Calculated properties

Formula & Symmetry & Functional & Result \\
\hline
Sr$_2$CrWO$_6$ & P2$_1$/c, No. 14 & r2SCAN+U & unit cell volume (20 atoms) 242.6 Å³; volume per atom 12.13 Å³ \\
MnOsSi$_2$ & Fm-3m, No. 225 & r2SCAN & unit cell volume 188.5 Å³; number of atoms in the cell 16 \\